DFT results

| formula | symmetry | method | shear modulus of elasticity [GPa] | modulus of elasticity [GPa] | Poisson coefficient | crystallographic density D_x [g/cm³] | inverse volume compressibility [GPa] | universal anisotropy index A^U |
|---|---|---|---|---|---|---|---|---|
| BaYTe2F | P4/mmm | r²SCAN+rVV10 | 28.2 | 71.4 | 0.27 | 5.29 | 50.9 | 1.5 |
| Ce3ZnAlS7 | P63 | r2SCAN meta-GGA | 28.9 | 74.1 | 0.28 | 4.48 | 54.5 | 1.1 |